According to r2SCAN shifted to the HSE06 gap, Li3MnPtO6 (C2) has a computed energy difference ΔE (absorption onset minus band gap) of 0.13 eV, an E$_{onset}$ (direct absorption, α = 10/μm) of 0.79 eV, an α$_{dir}$(589 nm) of 7.2 per μm and an ideal solar cell efficiency for a 0.5 μm thick absorber with direct absorption only of 18.0 %.
At the r2SCAN level, Ca2Ni3ZnP4 (P-4m2) shows a L* (CIELAB colour) of 65, a color coordinate a* of 9, a colour coordinate b* of 1 and a metric chroma C*$_{ab}$ of 9.
At the r2SCAN+rVV10 level, ReTeSe (F$\bar{4}$3m, no. 216) shows a magnetic moment per atom of 0.0 μ_B/atom.
According to revTPSS, Li4RaSb2 (R-3m) (+0.5% biaxial strain in the (0001) plane) has an energy relative to the unstrained structure of 0.301 meV/atom and an avg. in-plane stress (+ = tension) of 0.386 GPa.
According to MS2, LaAuSbBi (Pmm2, no. 25) (remark: doubtful) has a N(E) within ~0.2 eV of E$_F$ of 0.323 states/eV per atom.
At the r2SCAN level, the (001) surface of Cu2GaAl3 (P-4m2) (ending in GaAl over Cu and, on the other side, ending in Cu over 2 Al) shows an average surface energy of 1.62 J/m^2 and a mean surface stress (f$_{xx}$ + f$_{yy}$)/2 (tension positive) of 0.6 N/m.
At the r2SCAN+U level, Np$_2$Rb$_3$O$_5$F$_2$ (Cmmm, no. 65) shows an energy above the hull (EAH) of 53 meV/atom and a density of 6.41 g/cm^3.
According to r2SCAN+rVV10, cubic gallium arsenide (110) covered by cubic SiC$_2$N$_4$(110) has a shortest interatomic distance across the interface of 1.93 Å.
According to r2SCAN, KAlF$_4$ (potassium tetrafluoroaluminate) (P4/mbm, no. 127) has a m*$_{DOS}$ (electrons) of 0.54 m_e, a N$_c$ at 300 K of 1e+19 cm⁻³, a splitting between the lowest and second-lowest conduction bands of 2.12 eV, a m$_h$ of 7.2 m_e, a valence-band density-of-states effective mass of 18 m_e and an effective density of states in the valence band at 300 K of 1.8e+21 cm⁻³.
According to r2SCAN, Rh2GeAs (Pmc21) has a density of states at the Fermi energy of 0.16 per eV per atom.
According to PET-MAD-S 1.6 (machine-learned potential), LiYCu4 (F-43m) has a volume of 15 Å³ per atom.
According to PET-OMat-S (machine-learned potential), GaCd$_2$Ag$_3$Ba$_3$Ge$_6$ (F222, no. 22) has a formation energy per atom of -0.4 eV atom⁻¹.
At the r2SCAN+U level, TiCr$_4$La$_4$BaO$_{15}$ (Cmmm, no. 65) shows an energy offset ΔE to the next same-spin valence band of 0.00 eV.
According to PBEsol, PtLa$_2$Ge (Amm2, no. 38) has a N(E) within ~0.2 eV of E$_F$ of 0.564 states/eV per atom, a Fermi velocity averaged over the Fermi surface of 3.183 10⁵ m/s, a G$_{Hill}$ of 25.40 GPa, an E$_{VRH}$ of 68.62 GPa, a Drude plasma energy ħω_p averaged over directions of 2.693 eV and an orientation-averaged ρλ product of 27.72 10⁻¹⁶ Ω m².
According to HSE06, HgAg$_2$SiS$_3$Se (Cm, no. 8) has a computed E$_{gap}$ of 1.3 eV.
According to r2SCAN, Sc$_6$BiO$_{12}$ (R$\bar{3}$, no. 148) has a bismuth phonon band centre of 151 cm⁻¹, a scandium phonon band centre of 239 cm⁻¹ and an oxygen phonon band centre of 402 cm⁻¹.